Calculated properties

## monoclinic C₆H₁₂ClNO₂ (space group P2₁, no. 4)
r2SCAN+rVV10 results
principal component of the electric field gradient at the nitrogen site: 1.98 ×10²¹ V/m²
EFG asymmetry parameter η at the N site: 1
magnitude of the N quadrupole coupling constant: 0.979 MHz
maximum nitrogen nuclear quadrupole resonance (NQR) frequency: 0.977 MHz
principal component of the electric field gradient at the chlorine site: 2.38 ×10²¹ V/m²
EFG asymmetry parameter η at the Cl site: 0.64